Ba$_2$MgZn$_3$ (Cmcm) | r2SCAN | unit cell volume: 703.7 Å³ | number of formula units Z: 4
Sr2Cu4SbAs3 (P-4m2) | r2SCAN | unit cell volume: 195.3 Å³ | number of atoms in the cell: 10